Calculated properties

formula, symmetry, case, functional, remark, highest zone-center phonon [cm⁻¹], experiment
Mg2O14Sb3Y3, "R-3m, rhombohedral", -, r2SCAN, has imaginary modes; without LO-TO splitting, 815, -
BaIn2O4, P21/m, -, r2SCAN, without LO-TO splitting, 549, -
AlS4W, "Cmmm, orthorhombic", +3.6% [100]/[001] shear strain, r2SCAN, without LO-TO splitting, 452, -
YCu3P, I4mm, -, HSE06, without LO-TO splitting, 332, -
BCu2GaS4, "I-42m, tetragonal", -, PBEsol, without LO-TO splitting, 648, -
GeRhZr4, "I422, tetragonal", -, PET-OMAD-S (machine-learned potential), without LO-TO splitting, 236, -
LaO4Y, "Cm, monoclinic", -, r2SCAN, without LO-TO splitting, 853, -
Al5Pt3, "Cmmm, orthorhombic", -, SevenNet-l3i5 (machine-learned potential), without LO-TO splitting, 374, -
AsF5ORb2, "I4mm, tetragonal", -, PBEsol, without LO-TO splitting, 846, -
F2Mn, "P42/nmc, tetragonal", -, r²SCAN+U, has imaginary modes; without LO-TO splitting, 414, "F2Mn (rutile, P42/mnm): highest zone-centre phonon 476 cm⁻¹ (single crystal, 298 K, B2g, highest Raman-active mode; infrared modes not listed, Raman scattering)"
MgPb2S2Se2Sn, "Pm, monoclinic", -, PET-MAD-S 1.6 (machine-learned potential), without LO-TO splitting, 260, -
FrRb2TaO4, I-42m, on the lattice of FrK2TaO4, r2SCAN, without LO-TO splitting, 854, -